A neutral native As interstitial in InAl3P3As in No. 25 (calculated in a cell of 32 atoms) was studied in r2SCAN, where its calculated largest Eg near the Fermi energy equals 0.552 eV and its calculated gap between the highest occupied and lowest unoccupied levels equals 0.000 eV.
Te substituting for S (next to 1 Hg and 3 Zn) in HgZnSSe in No. 8 (sublattice concentration 1/9) was studied in HSE06, where its calculated largest Eg near the Fermi energy equals 0.750 eV and its calculated gap between the highest occupied and lowest unoccupied levels equals 0.750 eV.
Within HSE06, Mg3CdZn2Te6 in No. 1 is found to have a calculated largest Eg near the Fermi energy of 2.323 eV and a calculated gap between the highest occupied and lowest unoccupied levels of 2.323 eV.
Li2NbVSe4 in No. 187 was studied in evGW0@r²SCAN, where its calculated largest Eg near the Fermi energy equals 0.782 eV and its calculated gap between the highest occupied and lowest unoccupied levels equals 0.782 eV.